DFT results

PET-OMat-S (machine-learned potential) run on ordered Ga0.5Al0.5P0.625As0.375 (space group P3m1, no. 156) finished: C44 = 36.84 GPa, polycrystalline Poisson's ratio ν (Hill average) = 0.248, Vickers hardness (empirical model) = 6.588 GPa, v_L (polycrystal) = 5.982 km s⁻¹, transverse elastic wave velocity in the polycrystal = 3.465 km s⁻¹, Debye temperature Θ_D from the average sound velocity = 409.3 K
r²SCAN+U run on Sn2MnSr2O8 (space group C2/m, no. 12) (remark: without LO-TO splitting) finished: maximum zone-center phonon frequency (no LO-TO splitting) = 628 cm^-1
DFT-PBEsol run on Cu3AgMo2Nb2 (space group P4mm, no. 99), +1.6% biaxial strain parallel to (001) finished: V/N = 15 Å³ per atom
DFT-r2SCAN run on Au3Rh2La2 (space group C2/m, no. 12) finished: ε_1 at 633 nm = 5.2, imaginary part of the relative permittivity at 633 nm = 19
r²SCAN+rVV10 run on ordered Rb0.5K0.5MgSb (space group P4mm, no. 99) finished: minimum Mg–Sb interatomic distance = 2.91 Å, minimum K–Sb interatomic distance = 3.64 Å, minimum Rb–Sb interatomic distance = 3.68 Å
r²SCAN + SOC run on C18H22CuN4O6 (space group P-1, no. 2) finished: m_orb(Cu) for M ∥ [0.03 −0.20 1] = 0.019 Bohr magnetons, m_orb(Cu) for M ∥ [0.67 1 −0.26] = 0.023 Bohr magnetons
DFT-r2SCAN run on HfMgAs2 (space group R-3m, no. 166) finished: computed E_g^SOC = 0.00 eV
DFT-r2SCAN run on ZnNi9Hf2 (space group P4/mmm, no. 123) finished: net spin moment with SOC = 1.24 μB per formula unit